Calculated properties

BaSrCaFeO₆ (space group F4̄3m) | r²SCAN | bandwidth of spin-wave excitations: 25 meV
MgZrCu (space group P6̄2m) | r²SCAN | bandwidth of spin-wave excitations: 144 meV